Computed values

Crystal	Symmetry	Method	Result
cubic ordered Zn₀.₇₅Cd₀.₂₅Se	#215	PET-OMAD-S (machine-learned potential)	volume of the unit cell 189.9 Å³; number of atoms in the cell 8
AlSc2N3	C2/m	PET-OMat-S (machine-learned potential)	volume of the unit cell 255.0 Å³; number of atoms in the cell 24
RaBaNi2O6	P-6m2	DFT-r2SCAN	volume of the unit cell (10 atoms) 136.2 Å³
rhombohedral Ti₅Pt₄NiGe₅	#160	DFT-PBEsol	volume of the unit cell (hexagonal axes) 754.6 Å³; number of atoms in the cell 45
trigonal Y₂ZrN₃	#164	DFT-r2SCAN	volume of the unit cell (6 atoms) 81.66 Å³; volume per atom 13.61 Å³
orthorhombic V₂MoN₃	#71	PET-OMat-S (machine-learned potential)	volume of the unit cell 111.1 Å³; number of formula units Z 2
rhombohedral In₆O₈(O₂)	#148	DFT-r2SCAN	volume of the unit cell (hexagonal axes) 1856 Å³; number of formula units Z 9; volume per atom 12.89 Å³
monoclinic C₆Cl₂As₂S₄	#14	rVV10	volume of the unit cell (28 atoms) 574.6 Å³
monoclinic Nb₂OTe₂	#12	r2SCAN+rVV10	volume of the unit cell (Z = 30) 3286 Å³
monoclinic Ni₃Sn₂Bi₂	#12	PET-OMat-S (machine-learned potential)	volume of the unit cell 276.2 Å³; number of atoms in the cell 14; volume per atom 19.73 Å³
ideal beta-cristobalite GeO2	Fd-3m	DFT-PBEsol	volume of the unit cell 502.1 Å³; number of formula units Z 8; volume per atom 20.92 Å³
rhombohedral Ga₂Al₅As₂Sb₅	#160	PET-OMat-S (machine-learned potential)	volume of the unit cell (hexagonal axes) 1185 Å³; number of formula units Z 3